When tetragonal Cs2NaAsBr2Cl4 (space group I4/mmm) is calculated with r2SCAN meta-GGA (remark: doubtful: the cell and its end members may not have kept one structure), the alloy formation enthalpy from the Fm-3m parent compounds Cs2NaAsBr6 and Cs2NaAsCl6 is 5.784 meV atom⁻¹.